Simulation summary

Formula	Space group	Case	Theory	Result	experiment
HfZrCoNi	Amm2	-1% biaxial strain in the (001) plane	PET-OMat-S (machine-learned potential)	softest optical mode frequency at q = 0 (negative if unstable) 107.3 1/cm	-
Ga6P2As3Sb	P-4m2	+1% biaxial strain in the (001) plane	r²SCAN	softest optical mode frequency at q = 0 (negative if unstable) 51.54 1/cm	-
KAgTe	P6₃/mmc	-	PBEsol	softest optical mode frequency at q = 0 (negative if unstable) 35.96 1/cm	-
VGaF6	R-3	-	HSE12s	softest optical mode frequency at q = 0 (negative if unstable) 94.19 1/cm	-
Ca₂ZnTe₂S	Immm	-	PBEsol	softest optical mode frequency at q = 0 (negative if unstable) -124.9 1/cm; direction-averaged optical dielectric constant 8.137; directionally averaged long-wavelength refractive index 2.853	-
HfFeIrIn	F-43m	-2.4% biaxial strain in the (110) plane	r²SCAN	softest optical mode frequency at q = 0 (negative if unstable) 161.2 1/cm	-
NaLiTa2S4	P-3m1	-	PET-MAD-S 1.6 (machine-learned potential)	softest optical mode frequency at q = 0 (negative if unstable) 47.33 1/cm; lattice thermal conductivity at 300 K, averaged over x, y and z 8.513 W/m·K; lattice thermal conductivity perpendicular to the c axis at 300 K 11.44 W/m·K; c-axis lattice thermal conductivity at 300 K 2.657 W/m·K; lattice thermal conductivity (κxx + κyy + κzz)/3 at 300 K with one isotope per element 8.560 W/m·K	-
beryllia (BeO)	Pm3̄n	at a pressure of 10 GPa	r²SCAN	softest optical mode frequency at q = 0 (negative if unstable) 325.6 1/cm; lattice thermal conductivity at 300 K, averaged over x, y and z 70.66 W/m·K; lattice thermal conductivity (κxx + κyy + κzz)/3 at 300 K with one isotope per element 70.83 W/m·K	BeO (P63mc) at ambient pressure: thermal conductivity = 2.1 W/(cm K) (density 2.8 g/cm3)
TiNbVBi	I4/mmm	-	HISS	softest optical mode frequency at q = 0 (negative if unstable) 70.12 1/cm	-
HfSeH₂	R3m	-	HSE06	softest optical mode frequency at q = 0 (negative if unstable) 173.0 1/cm	-
MgNi₂Al	P4/mmm	-	LDA	softest optical mode frequency at q = 0 (negative if unstable) 106.0 1/cm	-
Cs₂CdCl₃I	I4mm	-	LDA	softest optical mode frequency at q = 0 (negative if unstable) 36.70 1/cm	-
monoclinic silver(I) carbonate	-	at a pressure of 5 GPa	r²SCAN	softest optical mode frequency at q = 0 (negative if unstable) 21.10 1/cm	-
manganese monogermanide (MnGe)	P6/mmm	lattice parameters set to MnSn values	r²SCAN	softest optical mode frequency at q = 0 (negative if unstable) 78.49 1/cm	-
FePt₂Hg	P4/mmm	-	PBEsol	softest optical mode frequency at q = 0 (negative if unstable) 61.85 1/cm	-
ScAl₂N₃	P3m1	at a pressure of 4 GPa	r²SCAN	softest optical mode frequency at q = 0 (negative if unstable) 119.2 1/cm; lattice thermal conductivity at 300 K, averaged over x, y and z 97.17 W/m·K; lattice thermal conductivity perpendicular to the c axis at 300 K 122.0 W/m·K; c-axis lattice thermal conductivity at 300 K 47.52 W/m·K; lattice thermal conductivity (κxx + κyy + κzz)/3 at 300 K with one isotope per element 97.25 W/m·K	-
Ge₅Si₃	Cm	-1% (010) biaxial strain	HSE06	softest optical mode frequency at q = 0 (negative if unstable) 75.11 1/cm	-
lanthanum diselenide (LaSe₂)	Immm	+0.75% (010) biaxial strain	r²SCAN	softest optical mode frequency at q = 0 (negative if unstable) -27.71 1/cm; direction-averaged optical dielectric constant 6.490; directionally averaged long-wavelength refractive index 2.548	-
CH5NO2	Pc	at 2 GPa	rVV10	softest optical mode frequency at q = 0 (negative if unstable) 54.81 1/cm	-
MgAg₂GeSe₄	I4̄2m	-	r²SCAN	softest optical mode frequency at q = 0 (negative if unstable) 35.93 1/cm	-
β-TaNO	P21/c	+1.6% biaxial strain in the (010) plane, other dimensions held	r²SCAN	softest optical mode frequency at q = 0 (negative if unstable) 122.2 1/cm; direction-averaged optical dielectric constant 7.864; directionally averaged long-wavelength refractive index 2.804	-
YSi2	P6/mmm	+1.6% uniaxial strain along [0001], other dimensions held	r²SCAN	softest optical mode frequency at q = 0 (negative if unstable) 117.4 1/cm	-
K₂AlGaTe₄	I4̄2m	-	PBEsol	softest optical mode frequency at q = 0 (negative if unstable) 60.15 1/cm	-
SrAuF₅	P1̄	-	HSE06	softest optical mode frequency at q = 0 (negative if unstable) 60.70 1/cm	-
Rb2Ag2ThS4	C2/m	-	PET-OMat-S (machine-learned potential)	softest optical mode frequency at q = 0 (negative if unstable) 44.46 1/cm	-
HZO (HfZrO₄)	I4₁/a	-	PBEsol	softest optical mode frequency at q = 0 (negative if unstable) 85.58 1/cm; direction-averaged optical dielectric constant 5.365; directionally averaged long-wavelength refractive index 2.316; double refraction (ne − no) -0.115	-
Ni₂AgAl₃	Cmmm	-	PBEsol	softest optical mode frequency at q = 0 (negative if unstable) 66.36 1/cm	-
HfZr₄Se₁₀	P3̄m1	-	rVV10	softest optical mode frequency at q = 0 (negative if unstable) 13.82 1/cm	-
L12 FePd₃	Pm3̄m	-	vdW-DF-cx	softest optical mode frequency at q = 0 (negative if unstable) 146.7 1/cm	-
MnFeIr₂	I4̄m2	-	r²SCAN	softest optical mode frequency at q = 0 (negative if unstable) 119.5 1/cm	-
CuPt4	I4/m	-	r²SCAN	softest optical mode frequency at q = 0 (negative if unstable) 98.46 1/cm	-
ZrPdNiSi2	I-4m2	-	r²SCAN	softest optical mode frequency at q = 0 (negative if unstable) 107.6 1/cm	-